Calculated properties

Within r2SCAN, CuFeV₄O₁₂ (space group P1̄) (remark: another spin order may be lower) is found to have a net magnetic moment of 5.00 μB per formula unit.